First-principles data

compound, space group, case, method, remark, result
anorpiment (As₂S₃), P1̄, "arsenic antisite on the sulfur site, site 2i at 0.5 0.12 0.76", r2SCAN+rVV10 with HSE06 band edges, -, unpaired electron number in the q = +1 state 0.00; unpaired electron number in the q = 0 state 1; unpaired electron number in the q = -1 state 0.00
AgNiSbS₃, P2₁2₁2₁, nickel antisite on the silver site, r2SCAN with HSE06 band edges, further charges may be stable, unpaired electron number in the q = +1 state 2; unpaired electron number in the q = 0 state 1
WOBr₄, I4, selenium-for-bromine substitution, r2SCAN+rVV10 with HSE06 band edges, further charges may be stable, unpaired electron number in the q = +3 state 0.00; unpaired electron number in the q = +1 state 0.00; unpaired electron number in the q = 0 state 1; unpaired electron number in the q = -1 state 0.00
Sr₂BiScO₆ (strontium bismuth scandium oxide), P2₁/c, "nitrogen-for-oxygen substitution, site 4e at 0.33 0.21 0.04", r2SCAN with HSE06 band edges, -, unpaired electron number in the q = +3 state 2; unpaired electron number in the q = +2 state 1; unpaired electron number in the q = +1 state 0.00; unpaired electron number in the q = 0 state 1; unpaired electron number in the q = -1 state 0.00
Mg6SeS5, C2/m, "Se on S's site, site 4g at 0 0.33 0", r2SCAN with HSE06 band edges, -, unpaired electron number in the q = +1 state 1; unpaired electron number in the q = 0 state 0.00
Ag₂InGaTe₄ (silver indium gallium telluride), I4̄, vanadium-for-gallium substitution, r2SCAN+rVV10 with HSE06 band edges, further charges may be stable, unpaired electron number in the q = 0 state 2; unpaired electron number in the q = -1 state 3
CaFe2O4-type SrSc₂O₄, -, "vacancy on the oxygen sublattice, site 4c at 0.07 0.25 0.57", r2SCAN with HSE06 band edges, further charges may be stable, unpaired electron number in the q = +2 state 0.00; unpaired electron number in the q = +1 state 1; unpaired electron number in the q = 0 state 0.00
m-LaVO₄, -, magnesium-for-lanthanum substitution, r2SCAN with HSE06 band edges, -, unpaired electron number in the q = +3 state 0.00; unpaired electron number in the q = +2 state 1; unpaired electron number in the q = +1 state 0.00; unpaired electron number in the q = -1 state 0.00
NaTa₃O₈ (sodium tantalum oxide), Ibam, interstitial tantalum, r2SCAN with HSE06 band edges, further charges may be stable, unpaired electron number in the q = +5 state 0.00; unpaired electron number in the q = +4 state 1; unpaired electron number in the q = +1 state 0.00
CaTiSiO5, C2/c, La on Ca's site, r2SCAN with HSE06 band edges, further charges may be stable, unpaired electron number in the q = +1 state 0.00; unpaired electron number in the q = 0 state 1